Simulation summary

Task: estimate the r2SCAN with spin–orbit coupling result for Cl₆CrTiTl in C2/c.
Answer: Cr orbital moment for magnetization along [1 0 −0.34] -0.029 μB, Ti orbital moment for magnetization along [1 0 −0.34] -0.020 μB and orbital moment μ_L of Ti for b-axis magnetisation -0.009 μB

Task: estimate the r2SCAN with spin–orbit coupling result for AsGaV₆ in Pm3̄.
Answer: orbital moment μ_L of V for spins parallel to the a axis -0.003 μB

Task: estimate the r2SCAN with spin–orbit coupling result for Cu₂FeIn₂PdZr₂ in P4̄m2.
Answer: Fe orbital moment for magnetization along the c axis 0.042 μB and orbital moment μ_L of Fe for spins parallel to the a axis 0.042 μB